Calculated properties

1. Ba3P4O13 (barium tetraphosphate) (P-1, No. 2), holes: HSE06 + SOC (remark: The holes are so heavy that they may hop rather than move in bands, which the calculation assumes) peak τ-scaled power factor σS²/τ at 300 K 2.7 ×10¹⁰ W/(m K² s)
2. CaPdAgZn (R3m): DFT-HSE06 mean density of states in a window of roughly ±0.2 eV centred on EF 0.317 states/eV per atom, average Fermi velocity 10.35 10⁵ m/s
3. C14H26N4 (P-1): r2SCAN+rVV10 average atomic basin volume of carbon from Bader analysis 8.1 Å³, average atomic basin volume of hydrogen from Bader analysis 6.7 Å³, average atomic basin volume of nitrogen from Bader analysis 11.6 Å³
4. Ni2In9 (P2/m, No. 10): DFT-r2SCAN nickel electric field gradient (Vzz) -1.08 ×10²¹ V/m², EFG asymmetry parameter η at the Ni site 0.31, unsigned quadrupole coupling constant (QCC) of Ni 4.22 MHz, frequency of the uppermost Ni NQR line 2.14 MHz
5. Ca3Au4Al4 (Immm, No. 71): DFT-r2SCAN (remark: metallic, and in good metals electrons carry most of the heat) Pugh's ratio B/G 2.60, compressional wave velocity 4.08 km/s, transverse sound velocity 2.06 km/s, average speed of sound 2.30 km/s, ΘD 251 K, theoretical minimum κL 0.61 W/m·K
6. PbTe2 (I4/mcm), +6.75% shear strain between [110] and [001]: GFN1-xTB (tight binding) (remark: without LO-TO splitting) ω_max(Γ) 226 cm⁻¹
7. Ba2Cd2As3 (C2/m): r2SCAN+rVV10 energy above the hull (EAH) 0.0 meV atom⁻¹, cohesive energy 3.30 eV atom⁻¹, density 6.00 g/cc
8. Ru(0001) on a CdO(100) substrate: r2SCAN+rVV10 (remark: this method failed a lab check: work of separation) W_sep 1.90 J/m²
9. Mn4Pd5Pt4 (I4/m, No. 87): DFT-r2SCAN manganese electric field gradient (Vzz) -1.77 ×10²¹ V/m², EFG asymmetry parameter η at the Mn site 0.14, unsigned quadrupole coupling constant (QCC) of Mn 14.1 MHz, frequency of the uppermost Mn NQR line 4.21 MHz
10. C10H24P2O4 (C2/m): rev-vdW-DF2 (remark: doubtful) hole effective mass mh* harmonically averaged over directions 2.842 m_e
11. NaSiO(OH)3 (P63, No. 173): r2SCAN+rVV10 E_f -1.92 eV atom⁻¹
12. gallium antimonide-I, +3% (110) biaxial strain, out-of-plane dimension fixed: DFT-HSE06 (remark: doubtful: the result may have an error that comes from the set-up or the analysis) theoretical Eg (direct) 0.239 eV, strain-induced change in total energy 22.27 meV atom⁻¹, mean biaxial stress (tension positive) 4.073 GPa; vs experimental value: unstrained GaSb (ZnS type, F-43m): band gap 0.7 eV (298 K)